First-principles data

Q: What does r²SCAN+rVV10 give for amorphous Zr33Hf27Y21Ti19 oxide (remark: a learned potential made the glass)?
A: The vibrational entropy at 300 K is 2.32 k_B per atom and the zero-point vibrational energy is 68.0 meV per atom.

Q: What does r2SCAN give for CaScGe (P4/nmm)?
A: The energy above the hull (EAH) is 38 meV per atom, the cohesive energy of the solid is 4.07 eV atom⁻¹, the density of states at the Fermi energy is 0.14 per eV per atom, the γ_band is 0.96 mJ/(mol K²) and the volumetric mass density is 3.51 g/cm³.